r²SCAN+rVV10 gives O7P2Sn2 (space group C2/c) an electron mass within layers of 2.0 m_e, an electron density of states mass of 6.3 m_e, an effective density of conduction states at 300 K of 4e+20 per cm³, a distance to the next conduction band of 0.00 eV, a hole mass of 0.75 m_e and a hole mass within layers of 0.58 m_e.

DFT-r2SCAN predicts that LaN4O2P2Sc(010) surface (space group C2/c) has a surface energy of 1.03 J/m2.